DFT results

film of SrPd2(110) (Fd-3m) on SiGe(110) (F-43m)
functional: r2SCAN+rVV10 with HSE06 band edges
remark: this method failed a lab check: a barrier's change between two metals on one substrate
n-type Schottky barrier height: 0.76 eV
p-type Schottky barrier height: 0.24 eV

gallium nitride (11−20)–aluminum(001) interface
functional: r2SCAN+rVV10 with HSE06 band edges
n-type Schottky barrier height: 0.90 eV
experiment: Al on GaN: Schottky barrier for electrons = 0.8 eV (chemically cleaned, air-exposed surface, SXPS)

Re(0001) on LiCl(110) (rock salt structure)
functional: r2SCAN+rVV10 with HSE06 band edges
n-type Schottky barrier height: 3.66 eV

film of Pd3S(110) (Cmcm) on magnesium aluminate (110) (Fd-3m)
functional: r2SCAN+rVV10 with HSE06 band edges
remark: this method failed a lab check: a barrier's change between two metals on one substrate
n-type Schottky barrier height: 3.66 eV
p-type Schottky barrier height: 3.61 eV

Zr2Pd/β-Ga2O3(001)
functional: r2SCAN with HSE06 band edges
remark: this method failed its lab check
n-type Schottky barrier height: -0.07 eV
p-type Schottky barrier height: 4.26 eV

TaRh3/silicon(100)
functional: r2SCAN with HSE06 band edges
remark: this method failed its lab check
n-type Schottky barrier height: 0.53 eV
p-type Schottky barrier height: 0.59 eV

film of yttrium oxide on InGaP2
functional: r2SCAN with hybrid band edges
remark: a learned potential made the glass; this method failed its lab check
conduction band lineup (insulator measured from the semiconductor): 1.653 eV
valence band lineup (semiconductor measured from the insulator): 2.069 eV

TiO2-ended barium titanate (001)–lead(111) interface
functional: r2SCAN+rVV10 with HSE06 band edges
n-type Schottky barrier height: 0.02 eV

Fd-3m ScNi2(110) on Pbcn AlTaO4(010)
functional: r2SCAN+rVV10 with HSE06 band edges
remark: this method failed a lab check: a barrier's change between two metals on one substrate
n-type Schottky barrier height: 0.562 eV
p-type Schottky barrier height: 4.42 eV

Pnma PdGe(111) on Fm-3m CaF2(111)
functional: r2SCAN+rVV10 with HSE06 band edges
remark: this method failed a lab check: a barrier's change between two metals on one substrate
n-type Schottky barrier height: 3.69 eV
p-type Schottky barrier height: 5.80 eV

film of lanthanum bismuthide (100) (Fm-3m) on aluminum fluoride (10-14) (R-3c)
functional: r2SCAN+rVV10 with HSE06 band edges
remark: this method failed a lab check: a barrier's change between two metals on one substrate
n-type Schottky barrier height: 2.24 eV
p-type Schottky barrier height: 8.51 eV

film of cadmium(0001) (P6_3/mmc) on tantalum(V) nitride (001) (Cmcm)
functional: r2SCAN+rVV10 with HSE06 band edges
remark: this method failed a lab check: a barrier's change between two metals on one substrate
n-type Schottky barrier height: 0.411 eV
p-type Schottky barrier height: 1.82 eV

cadmium/aluminum arsenide (001)
functional: r2SCAN with HSE06 band edges
remark: this method failed a lab check: a barrier's change between two contacts on one III–V crystal; this method failed a lab check: a barrier's change between two nitrides or other such compounds on Si or Ge
n-type Schottky barrier height: 1.38 eV
p-type Schottky barrier height: 0.611 eV

film of iron(100) (Im-3m) on HoNiSb(100) (F-43m)
functional: r2SCAN+rVV10 with HSE06 band edges
remark: this method failed a lab check: a barrier's change between two metals on one substrate; 4f levels left out
n-type Schottky barrier height: 0.16 eV
p-type Schottky barrier height: 0.26 eV

LaZn5/zinc oxide (0001)
functional: r2SCAN with HSE06 band edges
remark: this method failed its lab check
n-type Schottky barrier height: -0.55 eV
p-type Schottky barrier height: 3.05 eV

brookite-structured titanium dioxide (110)–indium(101) interface
functional: r2SCAN+rVV10 with HSE06 band edges
n-type Schottky barrier height: 0.344 eV

F as an interstitial at the interface of C49-TiSi2(021) on Si(110), 1.19×10¹⁴ per cm²
functional: HSE06 hybrid DFT
remark: another sort of site lies lower; an idealized interface; the same calculation in r2SCAN failed its lab check
electron SBH: 0.43 eV
SBH for holes: 0.72 eV

Ti2N on β-Ga2O3(100)
functional: r2SCAN with HSE06 band edges
remark: this method failed its lab check
n-type Schottky barrier height: 0.22 eV
p-type Schottky barrier height: 3.96 eV

zirconium monosilicide/silicon(110), with Ag segregation
functional: r2SCAN with HSE06 band edges
remark: this method failed its lab check
n-type Schottky barrier height: 0.40 eV
p-type Schottky barrier height: 0.72 eV

P63/mmc Pt2Si3(10-10) on I-42d AgAlTe2(103)
functional: r2SCAN+rVV10 with HSE06 band edges
remark: this method failed a lab check: a barrier's change between two metals on one substrate
n-type Schottky barrier height: 1.03 eV
p-type Schottky barrier height: 0.93 eV

ZrCr2 on GaN(10-10)
functional: r2SCAN with HSE06 band edges
remark: this method failed its lab check
n-type Schottky barrier height: 0.79 eV
p-type Schottky barrier height: 2.36 eV

Sc_Ti substitutional defect at the Ti3SiC2(0001)//4H-SiC(0001) interface, 3.05×10¹⁴ per cm²
functional: HSE06 hybrid DFT
remark: the cell has a built-in field; an idealized interface; the same calculation in r2SCAN failed its lab check on Si and Ge
electron SBH: 1.30 eV
SBH for holes: 1.83 eV

Hf3Ge2/zinc telluride (110)
functional: r2SCAN with HSE06 band edges
remark: this method failed its lab check
n-type Schottky barrier height: 1.05 eV
p-type Schottky barrier height: 0.90 eV

film of Al0.6Ho0.4O1.5 on gallium nitride
functional: r2SCAN with hybrid band edges
remark: a learned potential made the glass; this method failed a lab check: barrier for electrons; 4f levels left out
conduction band lineup (insulator measured from the semiconductor): 2.31 eV